Computed values

Calculations on MgCd2S3 [Cmc2_1] with DFT (r2SCAN) yield a lattice thermal conductivity in its best direction at 300 K by the Boltzmann equation in r2SCAN of 7.42 W/(m K).
With DFT (r2SCAN), we obtain for MnSiN2 [I-42d] (temperature: 300) (remark: without scattering by spins) a lattice thermal conductivity in its best direction at 300 K by the Boltzmann equation in r2SCAN of 62.57 W/(m K), a mean lattice thermal conductivity with one isotope of each element at 300 K by the Boltzmann equation in r2SCAN of 58.34 W/(m K), a lattice thermal conductivity along a at 300 K by the Boltzmann equation in r2SCAN of 56.05 W/(m K), a lattice thermal conductivity along b at 300 K by the Boltzmann equation in r2SCAN of 56.05 W/(m K) and a lattice thermal conductivity along c at 300 K by the Boltzmann equation in r2SCAN of 62.57 W/(m K).
Calculations on Cu2MgSnSe4 [I-4] with r2SCAN+rVV10 yield a lattice thermal conductivity in its best direction at 300 K by the Boltzmann equation in r2SCAN of 4.72 W/(m K).
Calculations on chalcopyrite CuBSe2 [I-42d] with DFT (r2SCAN) yield a lattice thermal conductivity in its best direction at 300 K by the Boltzmann equation in r2SCAN of 7.93 W/(m K).
With r2SCAN+rVV10, we obtain for Al2SbP [I-42d] a lattice thermal conductivity in its best direction at 300 K by the Boltzmann equation in r2SCAN of 32.55 W/(m K).
With r2SCAN+rVV10, we obtain for SrZrSe3 [Pnma] a lattice thermal conductivity in its best direction at 300 K by the Boltzmann equation in r2SCAN of 2.99 W/(m K).
With DFT (r2SCAN), we obtain for NaTaW2Si6N12 [P-62m] (temperature: 300) a lattice thermal conductivity in its best direction at 300 K by the Boltzmann equation in r2SCAN of 120.99 W/(m K), a mean lattice thermal conductivity with one isotope of each element at 300 K by the Boltzmann equation in r2SCAN of 84.90 W/(m K), a share of the heat-carrying phonons' scattering that is by four-phonon collisions at 300 K by the Boltzmann equation in r2SCAN of 5.8 %, a free path beyond which half of the heat is carried at 300 K by the Boltzmann equation in r2SCAN of 135.0 nm, a lattice thermal conductivity along a at 300 K by the Boltzmann equation in r2SCAN of 120.99 W/(m K) and a lattice thermal conductivity along b at 300 K by the Boltzmann equation in r2SCAN of 120.99 W/(m K).
Calculations on Ga8BiAs7 [F-43m] with DFT (r2SCAN) yield a lattice thermal conductivity in its best direction at 300 K by the Boltzmann equation in r2SCAN of 18.44 W/(m K).
With DFT (r2SCAN), we obtain for AcCdPO [R-3m] a lattice thermal conductivity in its best direction at 300 K by the Boltzmann equation in r2SCAN of 6.34 W/(m K).
Calculations on CsRb4GeAs3 [Pnma] (temperature: 300) with DFT (r2SCAN) yield a lattice thermal conductivity in its best direction at 300 K by the Boltzmann equation in r2SCAN of 0.48 W/(m K), a mean lattice thermal conductivity with one isotope of each element at 300 K by the Boltzmann equation in r2SCAN of 0.38 W/(m K), a share of the heat-carrying phonons' scattering that is by four-phonon collisions at 300 K by the Boltzmann equation in r2SCAN of 13.1 %, a free path beyond which half of the heat is carried at 300 K by the Boltzmann equation in r2SCAN of 10.6 nm, a lattice thermal conductivity along a at 300 K by the Boltzmann equation in r2SCAN of 0.28 W/(m K) and a lattice thermal conductivity along b at 300 K by the Boltzmann equation in r2SCAN of 0.48 W/(m K).
With r2SCAN+rVV10, we obtain for chalcopyrite CdGeAs2 [I-42d] (temperature: 300) a lattice thermal conductivity in its best direction at 300 K by the Boltzmann equation in r2SCAN of 7.06 W/(m K), a mean lattice thermal conductivity with one isotope of each element at 300 K by the Boltzmann equation in r2SCAN of 7.13 W/(m K), a share of the heat-carrying phonons' scattering that is by four-phonon collisions at 300 K by the Boltzmann equation in r2SCAN of 15.0 %, a free path beyond which half of the heat is carried at 300 K by the Boltzmann equation in r2SCAN of 229.1 nm, a lattice thermal conductivity along a at 300 K by the Boltzmann equation in r2SCAN of 7.06 W/(m K) and a lattice thermal conductivity along b at 300 K by the Boltzmann equation in r2SCAN of 7.06 W/(m K). As measured, it has a thermal conductivity of 4.18 W/(m K) (single crystal, in the basal plane).
Calculations on rock-salt BaPo (temperature: 300) with DFT (r2SCAN) yield a lattice thermal conductivity in its best direction at 300 K by the Boltzmann equation in r2SCAN of 5.58 W/(m K), a mean lattice thermal conductivity with one isotope of each element at 300 K by the Boltzmann equation in r2SCAN of 5.59 W/(m K), a share of the heat-carrying phonons' scattering that is by four-phonon collisions at 300 K by the Boltzmann equation in r2SCAN of 19.0 %, a free path beyond which half of the heat is carried at 300 K by the Boltzmann equation in r2SCAN of 31.0 nm, a lattice thermal conductivity along a at 300 K by the Boltzmann equation in r2SCAN of 5.58 W/(m K) and a lattice thermal conductivity along b at 300 K by the Boltzmann equation in r2SCAN of 5.58 W/(m K).